Q: What does PET-OMat, harmonic, at constant volume, on a structure that the potential relaxed and DFT didn't give for (H3O)UO2(PO4) (P21/c)?
A: The MLIP harmonic CV(298 K) is 173 J/(mol K).